First-principles data

When WRu2Ni in No. 139 is calculated with hybrid DFT (HSE06), the unit-cell volume is 105.9 Å³ and the number of formula units Z is 2.
We ran rigid-ion Morse (force field) on Sr2GeO4 in No. 139 and found that its volume of the conventional unit cell (14 atoms) is 184.0 Å³.
We ran MACE-MPA-0 (machine-learned potential) on Sc2Mn2Ga2C in No. 12 and found that its volume of the conventional unit cell (14 atoms) is 205.9 Å³.
When Fe4Co4PtNi in No. 38 is calculated with PET-OMat-S (machine-learned potential), the unit cell volume (20 atoms) is 234.7 Å³.
When Ti2Al in No. 140 is calculated with DFT (r2SCAN), the volume of the unit cell is 204.6 Å³ and the number of formula units Z is 4.
When BaCr2O4 in No. 59 is calculated with r2SCAN+U, the volume of the conventional unit cell is 377.4 Å³, the number of formula units Z is 4 and the volume per atom is 13.48 Å³.
When AlSiS3 in No. 162 is calculated with rVV10, the unit-cell volume is 200.0 Å³ and the number of formula units Z is 2.
When V2MoS6 in No. 2 is calculated with r2SCAN+rVV10, the unit cell volume (Z = 2) is 328.1 Å³.
We ran MEAM (force field) on MnFeNi2 in P4mm and found that its cell volume (Z = 1) is 46.25 Å³.
When Ba6InGe2 in No. 71 is calculated with DFT (r2SCAN), the unit cell volume (36 atoms) is 1555 Å³.
We ran rVV10 on HfNbSnC in No. 164 and found that its cell volume V is 136.6 Å³ and its number of formula units Z is 2.
We ran PET-MAD-S 1.6 (machine-learned potential) on Ga3InSb4 in No. 156 and found that its conventional cell volume is 243.4 Å³ and its number of formula units Z is 1.